Calculations on B7Na3O12 (P-1, triclinic) with r2SCAN yield a volume of the unit cell of 466.0 Å³ and a number of formula units Z of 2.
With PBEsol, we obtain for SnGeO4 (I-4m2) a cell volume V of 146.2 Å³ and a number of atoms in the cell of 12.
Calculations on S2Sn (Fdd2, orthorhombic) with HSE06+D3 yield a cell volume V of 2095 Å³ and a number of atoms in the cell of 72.
Calculations on dolomite C2CaMgO6 (R-3, rhombohedral) with LDA yield a conventional cell volume (hexagonal axes, 30 atoms) of 304.5 Å³.
With rVV10, we obtain for AlGaLa2 (R3m, rhombohedral) a unit cell volume (hexagonal axes, 12 atoms) of 330.7 Å³ and a volume per atom of 27.56 Å³.
With r2SCAN, we obtain for AlLu2Si2 (Immm, orthorhombic) a unit cell volume of 188.7 Å³, a number of atoms in the cell of 10 and a volume per atom of 18.87 Å³.
Calculations on TaW2Mo2 (I4/mmm) with SevenNet-0 (machine-learned potential) yield a conventional cell volume (Z = 2) of 165.8 Å³.
Calculations on 1T-SSeSn with PET-OMAD-S+D3(BJ) (machine-learned potential) yield a unit cell volume (3 atoms) of 66.82 Å³.
With MACE-MPA-0 (machine-learned potential), we obtain for O8PbS2Zn (P-3, trigonal) a unit-cell volume of 160.2 Å³, a number of formula units Z of 1 and a volume per atom of 13.35 Å³.
Calculations on Be2PdPt (P21, monoclinic) with r2SCAN yield a unit cell volume (8 atoms) of 93.20 Å³ and a volume per atom of 11.65 Å³.
Calculations on CoGeTi (P-62m, hexagonal) with PBEsol yield a cell volume V of 119.4 Å³, a number of formula units Z of 3 and a volume per atom of 13.26 Å³.
Calculations on Ba4Pd (Pm-3m) with LDA yield a unit cell volume of 220.5 Å³ and a number of formula units Z of 1.
Calculations on BeSiTi (P63/mmc, hexagonal) with PBEsol yield a conventional cell volume of 74.28 Å³ and a number of atoms in the cell of 6.
Calculations on NiSi4Ti (R-3m, rhombohedral) with SevenNet-l3i5 (machine-learned potential) yield a unit cell volume (hexagonal axes) of 270.5 Å³, a number of atoms in the cell of 18 and a volume per atom of 15.03 Å³.
Calculations on Cu2In5Sr (C2/m, monoclinic) with PET-MAD-S 1.6 (machine-learned potential) yield a volume of the conventional unit cell of 364.4 Å³ and a number of formula units Z of 2.
Calculations on KMn2O4 (C2/c, monoclinic) with r2SCAN+U yield a unit cell volume (Z = 4) of 343.8 Å³.